Calculated properties

With DFT-r2SCAN, we obtain for SrMgRu2O8 [P-3m1, #164] (remark: has imaginary modes; without LO-TO splitting) a highest zone-center phonon of 908 cm-1.
Calculations on ScTa3O9 [Pnma, #62] with MACE-MPA-0+D3(BJ) (machine-learned potential) (remark: without LO-TO splitting) yield a highest zone-center phonon of 889 cm-1.
Calculations on Cd2Mg2SeTe3 [Pmm2, #25] with DFT-r2SCAN (remark: without LO-TO splitting) yield a highest zone-center phonon of 273 cm-1.
Calculations on Hf2CrN [Immm, #71] (at the lattice parameters of Hf2TiN) with DFT-PBEsol (remark: without LO-TO splitting) yield a highest zone-center phonon of 565 cm-1.